Calculated properties

Compound & Symmetry & Method & Unit cell volume (Z = 2) [Å³] & Volume per atom [Å³] \\
\hline
Np4CaO12 & C2/m, no. 12 & r2SCAN+U & 554.5 & 16.31 \\